| crystal | space group | method | states at the Fermi level per eV per atom of its element (Fe 3d) | states at the Fermi level per eV per atom of its element (In 5s) | states at the Fermi level per eV per atom of its element (In 5p) | states at the Fermi level per eV per atom of its element (Te 5s) | states at the Fermi level per eV per atom of its element (Te 5p) | states at the Fermi level per eV per atom of its element (O 2p) |
|---|---|---|---|---|---|---|---|---|
| FeIn2TeO8 | Cmmm | r²SCAN+U | 0.11 | 0.004 | 0.005 | 0.002 | 0.003 | 0.14 |